Simulation summary

crystal	space group	method	result
orthorhombic LaGaO3	Pnma	SevenNet-l3i5 (machine-learned potential)	cell volume V (Z = 4) 244.6 Å³
ordered In0.6Al0.4As0.2Sb0.8	R3m, No. 160	HSE12	unit cell volume (hexagonal axes) 933.7 Å³; number of atoms in the cell 30
TaNiGe2	P4/mmm, No. 123	rev-vdW-DF2	volume of the unit cell 59.52 Å³; number of formula units Z 1
In2Ga2Al3N7	R3m	DFT (PBEsol)	unit cell volume (hexagonal axes, Z = 3) 508.6 Å³
CuAu-ordered Ga2PAs	P-4m2	DFT (PBEsol)	unit cell volume 85.41 Å³; number of formula units Z 1
InB3N2P2	Imm2, No. 44	PBE+D3(BJ)	volume of the conventional unit cell 228.6 Å³; number of formula units Z 2; volume per atom 14.29 Å³
Li2AgAs	Pnma, No. 62	r²SCAN+rVV10	conventional cell volume (Z = 4) 281.0 Å³
ordered PbZr0.5Hf0.5O3	Fm-3m, No. 225	r2SCAN meta-GGA	unit cell volume (40 atoms) 567.7 Å³
NbIrCuAl	P4/nmm, No. 129	r2SCAN meta-GGA	unit cell volume 114.5 Å³; number of formula units Z 2
Pb3Ge5	R3m, No. 160	PET-MAD-S 1.6 (machine-learned potential)	cell volume V (hexagonal axes, Z = 3) 692.4 Å³
Mg4SSeTe2	I4/mmm	PET-OMAD-S (machine-learned potential)	volume of the conventional unit cell 717.5 Å³; number of atoms in the cell 32
YFe12B6	R-3m, No. 166	r2SCAN meta-GGA	conventional cell volume (hexagonal axes) 594.5 Å³; number of atoms in the cell 57
1T-PtSe2	P-3m1, No. 164	r²SCAN+D3(BJ)	unit cell volume 62.87 Å³; number of formula units Z 1
Ba3SrBi2S	Immm, No. 71	r2SCAN meta-GGA	volume of the conventional unit cell 599.0 Å³; number of atoms in the cell 14
Sr2CaWO6	P21/c	DFT (PBE)	cell volume V 283.8 Å³; number of formula units Z 2; volume per atom 14.19 Å³
UON	P4/nmm, No. 129	r2SCAN meta-GGA	cell volume 76.14 Å³; number of atoms in the cell 6
Sc3GaS	Pnma, No. 62	r2SCAN meta-GGA	conventional cell volume (Z = 4) 397.4 Å³; volume per atom 19.87 Å³
Ti2PdNiSi4	Pm, No. 6	PET-OMat-S (machine-learned potential)	unit-cell volume (8 atoms) 114.3 Å³
NbSi4C5	I-4	HSE06 hybrid DFT	volume of the unit cell (20 atoms) 220.8 Å³; volume per atom 11.04 Å³
Ag2HgI4	P-42m	GFN1-xTB (tight binding)	cell volume (7 atoms) 269.1 Å³
CaAl2Si2-type BaMg2As2	P-3m1	r²SCAN+rVV10	unit cell volume (Z = 1) 133.7 Å³
SrCaAg4In2	R-3m	r2SCAN meta-GGA	conventional cell volume (hexagonal axes) 579.4 Å³; number of atoms in the cell 24; volume per atom 24.14 Å³
rutile GeO2	-	rigid-ion Morse (force field)	unit cell volume 56.42 Å³; number of atoms in the cell 6
HfZrCoP	Pm	DFT (PBE)	cell volume 131.5 Å³; number of atoms in the cell 8